formula; symmetry; theory; bulk modulus K [GPa]
orthorhombic Co2Fe2SiGe; Pmn21; PET-OMat-S (machine-learned potential); 169